Calculated properties

When calcium pernitride (CaN2) in I4/mmm is calculated with r²SCAN, the lowest Γ-point phonon frequency excluding acoustic modes (imaginary reported as negative) is 282.4 cm^-1, the orientation-averaged linear thermal expansion coefficient αL(300 K) is 17.64 ppm/K, the linear thermal expansion coefficient perpendicular to the c axis at room temperature is 21.82 ppm/K, the c-axis coefficient of thermal expansion (CTE) at room temperature is 9.281 ppm/K, the Grüneisen constant γ at room temperature is 1.803 and the heat capacity at constant pressure (300 K) is 61.32 J/(mol K). We ran PBEsol on Al4RhCaSi2 in P4/mmm and found that its lowest Γ-point phonon frequency excluding acoustic modes (imaginary reported as negative) is 101.1 cm^-1, its orientation-averaged linear thermal expansion coefficient αL(300 K) is 10.79 ppm/K, its Grüneisen constant γ at room temperature is 1.488, its heat capacity at constant pressure (300 K) is 180.72 J/(mol K) and its entropy at 298.15 K is 202.56 J/(mol K).